Q: What does rigid-ion Morse (force field) give for Al2O3 (R3m)?
A: The volume of the unit cell (hexagonal axes) is 131.8 Å³, the number of atoms in the cell is 15 and the volume per atom is 8.787 Å³.

Q: What does r2SCAN give for potassium scandium selenide (KScSe₂) (R3m)?
A: The unit cell volume (hexagonal axes, 12 atoms) is 315.2 Å³.

Task: estimate the HSE06 result for HfOS (P4/nmm).
Answer: volume of the conventional unit cell 80.46 Å³ and number of formula units Z 2

Q: What does HSE06 give for Ta2O3F4 (P4/m)?
A: The unit cell volume is 602.6 Å³ and the number of atoms in the cell is 36.